First-principles data

When interstitial Fe (Fe_i) in glassy TaO (atomic ratio Ta:O = 28.6:71.4) (site average) is calculated with DFT (r2SCAN) (remark: the same calculation in HSE06 failed its lab check; a learned potential made the glass), the transition level (4+/3+) above Ev is 0.15 eV, the triple donor level (3+/2+) above Ev is 1.61 eV, the double donor level (2+/+) above Ev is 3.17 eV and the donor level (+/0) above Ev is 3.66 eV. When F replacing O (F_O) in alpha-tellurium dioxide (space group P41212, #92) is calculated with hybrid DFT (HSE06), the transition level (+/−) above Ev is 2.83 eV and the transition level (+/−) below Ec is 1.33 eV. When Zn vacancy in ZnSiAsP (space group Cc) is calculated with hybrid DFT (HSE06) (remark: further charges may be stable), the double acceptor level (−/2−) above Ev is 0.66 eV and the double acceptor level (−/2−) below Ec is 1.15 eV. We ran r2SCAN with HSE06 band edges on N replacing O (N_O) in Li2O2Pd (space group Immm, #71) and found that its donor level (+/0) above Ev is 0.66 eV, its donor level (+/0) below Ec is 2.54 eV, its acceptor level (0/−) above Ev is 2.16 eV and its acceptor level (0/−) below Ec is 1.04 eV. We ran hybrid DFT (HSE06) on Mn on V's site in V2O3(SeO3)2 (space group P21/c) (site 4e at 0.04 0.17 0.43) (remark: further charges may be stable) and found that its donor level (+/0) above Ev is 0.21 eV, its donor level (+/0) below Ec is 3.10 eV, its acceptor level (0/−) above Ev is 1.67 eV and its acceptor level (0/−) below Ec is 1.63 eV. We ran r2SCAN with HSE06 band edges on interstitial N in hexagonal La2O3 (space group P-3m1) (remark: further charges may be stable) and found that its acceptor level (0/−) above Ev is 2.46 eV, its acceptor level (0/−) below Ec is 2.83 eV, its transition level (−/3−) above Ev is 3.54 eV and its transition level (−/3−) below Ec is 1.74 eV. When Lu on Hf's site next to interstitial Li in monoclinic HfO2 (space group P21/c) is calculated with hybrid DFT (HSE06), the donor level (+/0) above Ev is 0.26 eV and the donor level (+/0) below Ec is 5.43 eV. When Cl replacing O (Cl_O) in glassy YO (atomic ratio Y:O = 40:60) (site average) is calculated with hybrid DFT (HSE06) (remark: this method failed its lab check; a learned potential made the glass; the carrier often lies away from the defect), the donor level (+/0) above Ev is 4.59 eV, the donor level (+/0) below Ec is 0.61 eV, the acceptor level (0/−) above Ev is 4.62 eV, the acceptor level (0/−) below Ec is 0.57 eV, the transition level (+/−) above Ev is 4.61 eV and the transition level (+/−) below Ec is 0.59 eV.